formula	space group	case	method	remark	formation energy at the VBM for charge state +2 [eV]	formation energy at the VBM for charge state +1 [eV]	formation energy at the VBM for charge state 0 [eV]	formation energy at the VBM for charge state -1 [eV]
YSc2N3	P-3m1	interstitial N, in the growth that favours it most	r2SCAN with HSE06 band edges	further charges may be stable	3.59	3.96	4.71	5.55